Q: What does a learned potential, harmonic, on a structure that the potential relaxed and DFT didn't give for orthorhombic Ag2HgF4 in Pbam?
A: The first phononic band gap edge ratio from a machine-learned interatomic potential (upper/lower, 1 when there is no gap) is 1, the ZPE (MLIP) is 30.4 meV/atom and the vibrational entropy at 298 K from a machine-learning potential is 266.0 J/(mol K).

Task: estimate the PBEsol, quasi-harmonic to first order, at constant pressure, with the electrons' part, if any result for tetragonal AgGaSiS4 in I-4.
Answer: isobaric heat capacity Cp at room temperature (PBEsol) 153.3 J/(mol K)

Task: estimate the PBEsol result for CaNi2P2 in I4/mmm.
Answer: lowest optical phonon frequency at Γ (imaginary shown as negative) 139.0 cm⁻¹, average linear CTE at room temperature 12.79 10⁻⁶/K, mode-averaged Grüneisen parameter at room temperature 1.860, heat capacity Cp at room temperature 115.20 J/(mol K) and standard entropy at 298.15 K 129.35 J/(mol K)

Task: estimate the r²SCAN, harmonic result for hexagonal LiGeCl3 in P6_3.
Answer: phonon zero-point energy computed with the r2SCAN functional 28.9 meV/atom, vibrational contribution to the entropy at 298 K using the r²SCAN functional 186.5 J/(mol K) and constant-volume heat capacity at 298 K (r2SCAN, harmonic approximation) 117.5 J/(mol K)

Task: estimate the PBEsol, quasi-harmonic to first order, at constant pressure, with the electrons' part, if any result for Pd4Sn7Bi in P-43m.
Answer: isobaric heat capacity Cp at room temperature (PBEsol) 304 J/(mol K)

Task: estimate the PET-OMAD-S (machine-learned potential) result for cubic LaIn3 in Pm-3m.
Answer: lowest optical phonon frequency at Γ (imaginary shown as negative) 72.42 cm⁻¹, average linear CTE at room temperature 19.82 10⁻⁶/K, mode-averaged Grüneisen parameter at room temperature 2.204, heat capacity Cp at room temperature 102.00 J/(mol K) and standard entropy at 298.15 K 191.96 J/(mol K)

Task: estimate the r²SCAN, quasi-harmonic to first order, at constant pressure result for PbBiO2I in Cmcm.
Answer: r2SCAN-calculated heat capacity Cp at room temperature 116.0 J/(mol K)

Task: estimate the PBEsol result for zinc-blende Si0.5Ge0.5 in F-43m.
Answer: mode-averaged Grüneisen parameter at room temperature 0.615, heat capacity Cp at room temperature 21.59 J/(mol K) and standard entropy at 298.15 K 25.55 J/(mol K)

Task: estimate the PET-MAD, anharmonic (SCPH), at 300 K, on a structure that the potential relaxed and DFT didn't result for tetragonal ThZrF8 in P-4 (temperature: 300).
Answer: equilibrium volume at room temperature (SCPH, MLIP) 12.67 Å3/atom and S_vib (300 K, SCPH, MLIP) 239 J/(mol K)

Q: What does r²SCAN+rVV10, harmonic, at constant volume give for orthorhombic Ba2TiO4 in Cmcm?
A: The constant-volume heat capacity at 298 K (r2SCAN, harmonic approximation) is 146.3 J/(mol K).
In the lab, Ba2TiO4 (P21/c) shows a heat capacity of 149.2 J/(mol K) (298.42 K).

Task: estimate the a learned potential, harmonic, on a structure that the potential relaxed and DFT didn't result for tetragonal BaCd2Pb2 in I4/mmm (element: Ba).
Answer: first phononic band gap edge ratio from a machine-learned interatomic potential (upper/lower, 1 when there is no gap) 1.5, ZPE (MLIP) 13.9 meV/atom, vibrational entropy at 298 K from a machine-learning potential 267.5 J/(mol K), average vibrational frequency of Ba from a machine-learning potential 62 cm⁻¹ and √⟨u²⟩ per Cartesian direction for Ba at T = 298 K (machine-learned force field) 0.139 angstrom

Q: What does r²SCAN, quasi-harmonic to first order, at constant pressure, with the electrons' part, if any give for tetragonal La2MgNi2 in P4/mbm?
A: The r2SCAN-calculated heat capacity Cp at room temperature is 127.0 J/(mol K).

Task: estimate the PBEsol result for rhombohedral AlH3 in R-3c (at 6 GPa).
Answer: lowest optical phonon frequency at Γ (imaginary shown as negative) 284.8 cm⁻¹, average linear CTE at room temperature 4.965 10⁻⁶/K, in-plane (⊥ c) coefficient of linear thermal expansion at room temperature 5.278 10⁻⁶/K, linear thermal expansivity along c at room temperature 4.338 10⁻⁶/K, mode-averaged Grüneisen parameter at room temperature 0.442 and heat capacity Cp at room temperature 37.528 J/(mol K)
As measured, AlH3 (hexagonal, R-3c) at ambient pressure has a heat capacity of 9.61 cal/(mol K) (298.15 K, calorimetry).

Task: estimate the PET-OMAD-S (machine-learned potential) result for Sr2Ge in Pnma.
Answer: lowest optical phonon frequency at Γ (imaginary shown as negative) 58.08 cm⁻¹, average linear CTE at room temperature 17.91 10⁻⁶/K, mode-averaged Grüneisen parameter at room temperature 1.179, heat capacity Cp at room temperature 74.49 J/(mol K) and standard entropy at 298.15 K 131.82 J/(mol K)

Q: What does a learned potential, harmonic, at constant volume, on a structure that the potential relaxed and DFT didn't give for tetragonal CaCu2Al2 in I4/mmm?
A: The harmonic vibrational heat capacity at T = 298 K using a machine-learning force field (MLFF) is 116.0 J/(mol K).

Q: What does PET-OMAD, anharmonic (SCPH), at 300 K (on a structure that the potential relaxed and DFT didn't) give for monoclinic Ba2Cu4Zr3S10 in C2/m (temperature: 300)?
A: The equilibrium volume at room temperature (SCPH, MLIP) is 21.88 Å3/atom and the S_vib (300 K, SCPH, MLIP) is 619 J/(mol K).

Q: What does r²SCAN, harmonic give for TaCoGe in F-43m (element: Ge)?
A: The first phonon band gap edge ratio from r2SCAN (upper/lower, 1 when there is no gap) is 1.05, the phonon zero-point energy computed with the r2SCAN functional is 38.8 meV/atom, the vibrational contribution to the entropy at 298 K using the r²SCAN functional is 82.8 J/(mol K), the constant-volume heat capacity at 298 K (r2SCAN, harmonic approximation) is 68.4 J/(mol K), the average vibrational frequency of Ge (r2SCAN) is 209 cm⁻¹ and the single-axis r.m.s. atomic displacement √⟨u²⟩ of Ge at T = 298 K (r2SCAN meta-GGA) is 0.059 angstrom.

Task: estimate the a learned potential, harmonic, on a structure that the potential relaxed and DFT didn't result for tetragonal Ta2NiH2 in I4cm (element: H).
Answer: first phononic band gap edge ratio from a machine-learned interatomic potential (upper/lower, 1 when there is no gap) 4.36, ZPE (MLIP) 107.0 meV/atom, vibrational entropy at 298 K from a machine-learning potential 108.0 J/(mol K), average vibrational frequency of H from a machine-learning potential 1212 cm⁻¹ and √⟨u²⟩ per Cartesian direction for H at T = 298 K (machine-learned force field) 0.129 angstrom

Q: What does PBEsol, harmonic give for tetragonal LuMg2Ga2 in I4/mmm (element: Lu)?
A: The PBEsol first phonon gap edge ratio (upper/lower, 1 if gapless) is 1.12, the phonon zero-point energy (ZPE) with the PBEsol functional is 30.2 meV/atom, the vibrational contribution to the entropy at T = 298 K from DFT-PBEsol is 180.5 J/(mol K), the average Lu vibrational frequency (PBEsol) is 68 cm⁻¹, the PBEsol average force constant of lutetium is 50 N/m and the PBEsol rms displacement of Lu along one axis at 0 K is 0.0389 angstrom.

Q: What does a learned potential, harmonic, at constant volume, on a structure that the potential relaxed and DFT didn't give for hexagonal MgBeSi in P6_3/mmc (element: Mg)?
A: The harmonic vibrational heat capacity at T = 298 K using a machine-learning force field (MLFF) is 61.8 J/(mol K).

Q: What does PET-OMAD-S (machine-learned potential) give for tetragonal SrAg2Ge2 in I4/mmm?
A: The lowest optical phonon frequency at Γ (imaginary shown as negative) is 50.57 cm⁻¹, the average linear CTE at room temperature is 21.50 10⁻⁶/K, the mode-averaged Grüneisen parameter at room temperature is 2.245, the heat capacity Cp at room temperature is 126.15 J/(mol K) and the standard entropy at 298.15 K is 210.35 J/(mol K).

Q: What does PET-OMAD-S (machine-learned potential) give for TiCu2Al in Fm-3m (at 4 GPa)?
A: The lowest optical phonon frequency at Γ (imaginary shown as negative) is 142.2 cm⁻¹, the average linear CTE at room temperature is 12.39 10⁻⁶/K, the mode-averaged Grüneisen parameter at room temperature is 1.879, the heat capacity Cp at room temperature is 93.36 J/(mol K) and the standard entropy at 298.15 K is 119.36 J/(mol K).

Task: estimate the PBEsol result for Al2NP in R-3m.
Answer: lowest optical phonon frequency at Γ (imaginary shown as negative) 223.9 cm⁻¹, average linear CTE at room temperature 15.64 10⁻⁶/K, in-plane (⊥ c) coefficient of linear thermal expansion at room temperature 19.31 10⁻⁶/K, linear thermal expansivity along c at room temperature 8.309 10⁻⁶/K, mode-averaged Grüneisen parameter at room temperature 2.362 and heat capacity Cp at room temperature 86.64 J/(mol K)

Task: estimate the PBEsol result for rock-salt ZrC.
Answer: average linear CTE at room temperature 5.400 10⁻⁶/K, mode-averaged Grüneisen parameter at room temperature 1.562, heat capacity Cp at room temperature 37.94 J/(mol K) and standard entropy at 298.15 K 33.06 J/(mol K)
As measured, ZrC (Fm-3m) has a linear thermal expansion coefficient of 6.7 10⁻⁶/K (fcc), a heat capacity of 38 J/(mol K) and a standard entropy of 33.32 J/(mol K) (298 K).